{"formula": "tetragonal Li₂LaAlO₄", "sg": "I4̄2m", "xc": "MACE-MPA-0 (machine-learned potential)", "bulk modulus K [GPa]": 112}
{"formula": "Mn2Co3Si", "sg": "P63/mmc", "xc": "r2SCAN", "bulk modulus K [GPa]": 165}
{"formula": "cubic Cu₃CoSe₄", "sg": "P4̄3m", "xc": "MACE-MPA-0 (machine-learned potential)", "bulk modulus K [GPa]": 26}
{"formula": "orthorhombic Ti₅SiCN₃", "sg": "Imm2", "xc": "PBEsol", "bulk modulus K [GPa]": 221}
{"formula": "orthorhombic Sc₇Au₂Te₂", "sg": "Imm2", "xc": "r²SCAN+rVV10", "bulk modulus K [GPa]": 82}
{"formula": "orthorhombic Ba₄Pt₃Zn", "sg": "Pmm2", "xc": "r2SCAN", "bulk modulus K [GPa]": 36}
{"formula": "monoclinic C₁₀H₁₂I₄N₂Pb", "sg": "P2₁/c", "xc": "r²SCAN+rVV10", "bulk modulus K [GPa]": 16}
{"formula": "CaGa2As2O7", "sg": "R32", "xc": "r2SCAN", "bulk modulus K [GPa]": 70}
{"formula": "CaMg2Cu2Ge2", "sg": "R-3m", "xc": "r2SCAN", "bulk modulus K [GPa]": 66}
{"formula": "rhombohedral Mn₃OsIr₈B₄", "sg": "R3m", "xc": "r2SCAN", "bulk modulus K [GPa]": 269}
{"formula": "La3CuAl", "sg": "C2/m", "xc": "r2SCAN", "bulk modulus K [GPa]": 40}
{"formula": "orthorhombic Pt₅Al", "sg": "Cmmm", "xc": "PET-OMAD-S (machine-learned potential)", "bulk modulus K [GPa]": 247}
{"formula": "NiSnBi2", "sg": "P3m1", "xc": "MACE-MPA-0 (machine-learned potential)", "bulk modulus K [GPa]": 40}
{"formula": "hexagonal Mg₃Y₃PdCuGa", "sg": "P6̄", "xc": "MACE-MPA-0 (machine-learned potential)", "bulk modulus K [GPa]": 61}
{"formula": "orthorhombic Ba₃PtSe₂", "sg": "Immm", "xc": "r²SCAN+rVV10", "bulk modulus K [GPa]": 41}
{"formula": "chalcopyrite-type LiPN₂", "xc": "r2SCAN", "bulk modulus K [GPa]": 145}
{"formula": "MgYScAl", "sg": "F-43m", "xc": "LDA", "bulk modulus K [GPa]": 66}
{"formula": "monoclinic Cs₄OsO₄", "sg": "C2/m", "xc": "r2SCAN", "bulk modulus K [GPa]": 27}
{"formula": "trigonal Ag₂Mg₂CdTe₄", "sg": "P3̄m1", "xc": "r²SCAN+rVV10", "bulk modulus K [GPa]": 55}
{"formula": "trigonal Ca₂Cu₄SiGe", "sg": "P3̄m1", "xc": "PBEsol", "bulk modulus K [GPa]": 70}
{"formula": "monoclinic SrMn₆O₁₂", "sg": "C2/m", "xc": "r²SCAN+U", "bulk modulus K [GPa]": 136}
{"formula": "V5Al", "sg": "Cmmm", "xc": "r2SCAN", "bulk modulus K [GPa]": 145}
{"formula": "AlNSBr3", "sg": "P21/c", "xc": "r²SCAN+rVV10", "bulk modulus K [GPa]": 14}
{"formula": "orthorhombic Ru₅GaAl₆", "sg": "Immm", "xc": "r2SCAN", "bulk modulus K [GPa]": 197}